Calculated properties

At the PBEsol+SOC level, tetragonal In₄Au₃La (P4/mmm) shows a plasma energy (a) of 5.7 eV and a plasma energy (c) of 3.2 eV.